DFT results

When Y3ScSi3 [Pnma] is calculated with DFT-r2SCAN, the volume of the conventional unit cell (Z = 8) is 1255 Å³.